## Li$_4$P$_4$O$_8$N$_4$H$_4$·4H$_2$O in P$\bar{1}$, mobile electrons
HSE06 + SOC results
maximum power factor divided by relaxation time at 300 K: 3.2 ×10¹⁰ W/(m K² s)
maximum power factor divided by relaxation time at 600 K: 8.8 ×10¹⁰ W/(m K² s)
maximum power factor divided by relaxation time at 900 K: 15 ×10¹⁰ W/(m K² s)

## barium samarium indium sulfide Ba$_3$SmInS$_6$ in R$\bar{3}$c, at 600 K
r2SCAN+rVV10 results
phonon frequency below which 50% of the heat is carried: 35 cm^-1
phonon frequency below which 90% of the heat is carried: 128 cm^-1

## iron gallium carbide Fe$_6$Ga$_2$C in P4/mmm
DFT-LDA results
net spin moment: 1.1 μ_B/atom

## melt-quenched amorphous Sn$_{22.9}$Al$_{5.2}$W$_{4.6}$O$_{67.3}$
r2SCAN+rVV10 results
remark: a learned potential made the glass
ρ: 6.258 g/cm^3
modulus of elasticity: 122 GPa
average coordination number of the cations: 5.67
mean bond length: 2.011 angstrom
formation energy: -2.00 eV/atom

## C$_{12}$H$_{34}$B$_{12}$N$_4$ in P$\bar{1}$
r2SCAN+rVV10 shifted to the HSE06 gap results
n(589 nm) at 28° from the a axis: 1.67
refractive index at 589 nm in a direction 53° from the b axis: 1.78
RI at 589 nm (5° from the c axis): 1.80

## La2RuAg in P2/m
r2SCAN meta-GGA results
optical reflectivity R at 450 nm: 53 %
optical reflectivity R at 550 nm: 56 %
optical reflectivity R at 633 nm: 60 %
optical reflectivity R at 650 nm: 60 %

## YCsGe$_2$Cl$_8$ in P$\bar{1}$
r2SCAN+rVV10 results
closest Ge–Cl contact distance: 2.23 angstrom
closest Y–Cl contact distance: 2.58 angstrom
closest Cs–Cl contact distance: 3.46 angstrom

## Nb3Au2 in I4/mmm
r2SCAN meta-GGA results
relative increase in electrical resistivity with temperature at 300 K: 0.36 % per K
volume resistivity at 77 K: 4.4 μΩ-cm
resistivity of a 8 nm nanowire along the most favorable of the three axes at 300 K: 38 μΩ-cm
electronic mean free path λ at T = 300 K weighted by contribution to the current: 5.1 nm
Drude scattering time τ at 300 K: 9.3 fs
electronic thermal conductivity κ$_e$ at 300 K estimated using the Wiedemann-Franz law: 26 W/(m·K)

## Pm-3m HfRu(100) on R-3m AgInO2(01-12)
r2SCAN+rVV10 results
smallest cross-interface atomic separation: 1.95 angstrom
interface dipole barrier: 0.00 eV

## titanium iridium oxide TiIr$_2$O$_7$ in C2/c
r2SCAN+rVV10 results
net spin moment: 0.0 μ_B/atom

## GdK$_3$Br$_3$Cl$_3$ in R3
r2SCAN+rVV10 results
net spin moment: 0.7 μ_B/atom

## Ag-Au compound Ag$_2$Au in Immm
rSCAN results
ΔH$_f$: -0.1 eV/atom

## ordered In$_{0.75}$Al$_{1.25}$O$_3$ in Ia$\bar{3}$d, at 300 K
r2SCAN meta-GGA results
lattice contribution to the thermal conductivity: 3.4 W/(m·K)
k$_L$ (no isotope scattering): 3.6 W/(m·K)
lattice thermal conductivity at a grain size of 100 nm: 2.8 W/(m·K)
lattice heat diffusivity: 1.2 mm²/s
volumetric heat capacity at constant volume: 2.81 MJ/(m³ K)
heat-capacity-weighted mean anharmonic linewidth relative to frequency (%): 3.2

## hexagonal WC(10$\bar{1}$1) on a β-Li$_3$Sb(110) substrate, lattice match 2
r2SCAN+rVV10 results
smallest cross-interface atomic separation: 2.25 angstrom
interface dipole barrier: 0.265 eV

## Ba-Rh-Pd compound Ba$_6$RhPd in C2/m
r2SCAN+rVV10 results
elastic stiffness constant C$_{11}$: 30.2 GPa
elastic stiffness constant C$_{12}$: 6.0 GPa
elastic stiffness constant C$_{13}$: 10.0 GPa
elastic stiffness constant C$_{22}$: 17.8 GPa
elastic stiffness constant C$_{23}$: 5.8 GPa
elastic stiffness constant C$_{33}$: 28.4 GPa

## TaFeB in Pmma
r2SCAN meta-GGA results
B–B nearest-neighbor distance: 1.88 angstrom
closest Fe–B contact distance: 2.15 angstrom
closest Ta–B contact distance: 2.39 angstrom